formula  space group  theory  remark  magnetic moment per formula unit [μB]
tetragonal Co2B (dicobalt boride)  I4/mcm  HSE06  -  2.97
triclinic Fe4Co6MnPd5  P-1  PBEsol  another spin order may be lower  25.86
tetragonal SrCa2Mn2O7  I4/mmm  r2SCAN  -  0.00
RbHTe  R3m  r2SCAN+rVV10  -  0.00
tetragonal YAgTe2  P-421m  r2SCAN+rVV10  -  0.00
rhombohedral Yb2Pt2Br  R-3m  r2SCAN  -  0.28
SrTcO3  C2/m  r2SCAN  -  0.00
Na2Mg3F8  C2/m  r2SCAN  -  0.00